Simulation summary

When YInAl2N4 (space group I-4) is calculated with MS1, the unit cell volume is 213.0 Å³ and the number of formula units Z is 2.
We ran DFT (r2SCAN) on W2Nb (space group Cmcm) and found that its unit cell volume (12 atoms) is 198.0 Å³.
When SnGeSSe3 (space group P21/m) is calculated with MACE-MPA-0+D3(BJ) (machine-learned potential), the unit cell volume is 276.4 Å³ and the number of formula units Z is 2.
When ScAgSSe (space group Cm) is calculated with DFT (r2SCAN), the unit cell volume is 166.6 Å³, the number of atoms in the cell is 8 and the volume per atom is 20.83 Å³.
We ran DFT (PBEsol) on Cd2Mg3ZnSe6 (space group P1) and found that its unit cell volume is 313.1 Å³ and its number of formula units Z is 1.
We ran DFT (r2SCAN) on La2Pd15Au2 (space group R-3m) and found that its unit cell volume (hexagonal axes) is 989.0 Å³ and its number of formula units Z is 3.
When Ca₄N₂BrI (space group R3̄m) is calculated with r²SCAN+rVV10, the unit cell volume (hexagonal axes) is 513.0 Å³, the number of atoms in the cell is 24 and the volume per atom is 21.38 Å³.
When Cd₃S₂Se (space group Imm2) is calculated with DFT (PBEsol), the unit cell volume is 309.4 Å³ and the number of formula units Z is 2.
When Ag3Au3In2 (space group Pmm2) is calculated with PET-OMat-S (machine-learned potential) (remark: doubtful: it relaxed to a cell whose proportions differ from the given one's by over 8%), the unit cell volume (Z = 1) is 157.2 Å³ and the volume per atom is 19.65 Å³.
We ran DFT (r2SCAN) on CsMgBi (space group P4/nmm) and found that its unit cell volume is 232.1 Å³ and its number of atoms in the cell is 6.
When Bi₂TiFeO₆ (space group Amm2) is calculated with DFT (PBE), the unit cell volume (Z = 2) is 312.0 Å³.
When CoS2 (space group Pa-3) is calculated with PET-OMat-S (machine-learned potential), the unit cell volume is 167.6 Å³ and the number of atoms in the cell is 12.
We ran EAM (force field) on CoCu (space group P3̄m1) and found that its unit cell volume is 46.09 Å³ and its number of atoms in the cell is 4.
We ran DFT (r2SCAN) on Mo₂GaC (space group R3̄m) and found that its unit cell volume (hexagonal axes) is 161.7 Å³ and its number of atoms in the cell is 12.
We ran vdW-DF3-opt2 on 1T-iron(II) iodide and found that its unit cell volume is 89.07 Å³ and its number of atoms in the cell is 3.
We ran hybrid DFT (HSE06) on Sc₆NiPd₂Zn₃ (space group Cmmm) and found that its unit cell volume (24 atoms) is 433.8 Å³ and its volume per atom is 18.07 Å³.
We ran DFT (PBE) on ordered Al₀.₅Ga₀.₅P (space group P4̄m2) and found that its unit cell volume is 166.9 Å³ and its number of atoms in the cell is 8.
When LaAgZn₆Al₄Ta₄O₂₄ (space group P23) is calculated with DFT (r2SCAN), the unit cell volume is 412.4 Å³, the number of formula units Z is 1 and the volume per atom is 10.31 Å³.
When CsSmP₄O₁₂ (space group P2₁/c) is calculated with DFT (r2SCAN), the unit cell volume is 1008 Å³ and the number of formula units Z is 4.
When TiCr₂MnO₈ (space group Cm) is calculated with DFT (PBEsol), the unit cell volume is 263.4 Å³ and the number of formula units Z is 2.
When Gd3Pt2Tl3 (space group P-62m) is calculated with DFT (r2SCAN), the unit cell volume is 194.5 Å³ and the number of formula units Z is 1.
When Y6Cr2InN3 (space group C2/m) is calculated with DFT (PBEsol) (remark: not the ground state), the unit cell volume is 472.9 Å³, the number of atoms in the cell is 24 and the volume per atom is 19.71 Å³.
We ran r²SCAN+rVV10 on SrAgScTe₂Se (space group Cmcm) and found that its unit cell volume (24 atoms) is 646.6 Å³.
When Sc₃HfO (space group Cm) is calculated with MACE-MPA-0 (machine-learned potential), the unit cell volume (Z = 4) is 378.0 Å³.
When AlInGa4SeS5 (space group Cm) is calculated with rev-vdW-DF2, the unit cell volume is 557.8 Å³ and the number of atoms in the cell is 24.
We ran DFT (PBE) on Cu₃AgI₄ (space group P4̄3m) and found that its unit cell volume (8 atoms) is 243.3 Å³.
We ran DFT (r2SCAN) on Cd4ZnS4Se (space group R3m) and found that its unit cell volume (hexagonal axes) is 745.2 Å³ and its number of atoms in the cell is 30.
We ran DFT (r2SCAN) on NdPt2B2C (space group I4/mmm) and found that its unit cell volume (12 atoms) is 158.8 Å³.
We ran DFT (r2SCAN) on In₃BP₄ (space group P4̄3m) and found that its unit cell volume is 172.1 Å³ and its number of atoms in the cell is 8.
When CdZn₄SeTe₄ (space group R3m) is calculated with DFT (r2SCAN), the unit cell volume (hexagonal axes) is 858.8 Å³, the number of formula units Z is 3 and the volume per atom is 28.63 Å³.
We ran r²SCANh on BaCu₂GeSe₄ (space group P3₁21) and found that its unit cell volume is 599.5 Å³ and its number of formula units Z is 3.
When YLuB4C4 (space group P4/m) is calculated with DFT (r2SCAN), the unit cell volume is 99.53 Å³ and the number of formula units Z is 1.